Simulation summary

* Eu(NH3)2(BH4)2 (Pbcn), 151Eu Mössbauer spectrum: r²SCAN+rVV10 Eu Mössbauer isomer shift with respect to EuF3 -13.6 mm/s, Mössbauer quadrupole coupling of europium -17.44 mm/s, Vzz(Eu) -13.9 ×10²¹ V/m², asymmetry parameter of the electric field gradient at Eu 0.43
* EuBeH4 (No. 62), 151Eu Mössbauer spectrum: r²SCAN Eu Mössbauer isomer shift with respect to EuF3 -12.1 mm/s, Mössbauer quadrupole coupling of europium -4.94 mm/s, Vzz(Eu) -3.93 ×10²¹ V/m², asymmetry parameter of the electric field gradient at Eu 0.60
* EuNi2V2O8 (R-3), 151Eu Mössbauer spectrum: r²SCAN Eu Mössbauer isomer shift with respect to EuF3 -14.0 mm/s, Mössbauer quadrupole coupling of europium -4.66 mm/s, Vzz(Eu) -3.71 ×10²¹ V/m², asymmetry parameter of the electric field gradient at Eu 0.00
* Ca3EuN2I2 (No. 6), 151Eu Mössbauer spectrum: r²SCAN Eu Mössbauer isomer shift with respect to EuF3 -8.7 mm/s, Mössbauer quadrupole coupling of europium 8.32 mm/s, Vzz(Eu) 6.62 ×10²¹ V/m², asymmetry parameter of the electric field gradient at Eu 0.15